monoclinic W₄S₅Se₃ (#6); GFN1-xTB (tight binding); cell volume V (12 atoms): 211.8 Å³
tetragonal Ta₇NbAu₄ (#107); HSE; cell volume V: 424.2 Å³; number of formula units Z: 2
monoclinic Cu₁₆Zn₇InSn₈PTe₇Se₂₄ (#8); HSEsol; unit-cell volume (Z = 2): 3066 Å³
tetragonal germanium monosulfide (#129); rev-vdW-DF2; conventional cell volume: 81.11 Å³; number of formula units Z: 2; volume per atom: 20.28 Å³
chalcopyrite zinc silicon nitride; PET-OMAD-S (machine-learned potential); unit cell volume (Z = 4): 163.8 Å³
monoclinic FeAl₂Br₈ (#12); r2SCAN+U+rVV10; volume of the unit cell (22 atoms): 662.6 Å³
IrCo2NiSi8 (R3m); PET-OMat-S (machine-learned potential); unit cell volume (hexagonal axes): 491.0 Å³; number of formula units Z: 3
triclinic CoAgGaSe₂S (#1); r²SCAN (remark: not the ground state); cell volume (12 atoms): 270.9 Å³